DFT results

Ga2S2Se [Cc]
functional: PET-MAD-S 1.6 (machine-learned potential)
unit cell volume: 458.4 Å³
number of formula units Z: 4
volume per atom: 22.92 Å³